Simulation summary

| Compound | Symmetry | Theory | Result |
|---|---|---|---|
| MnP-type rhodium monoarsenide | - | DFT (r2SCAN) | ratio of absorption cross-section to particle volume for a small sphere suspended in water at wavelengths of 400 to 700 nm 12 μm²/μm³; ratio of absorption cross-section to particle volume for a small sphere suspended in water at wavelengths of 700 to 1350 nm 4.9 μm²/μm³ |
| MoSeI | F-43m, no. 216 | DFT (r2SCAN) | minimum molybdenum–selenium bond distance d_min 2.47 Å; minimum molybdenum–iodine bond distance d_min 2.99 Å |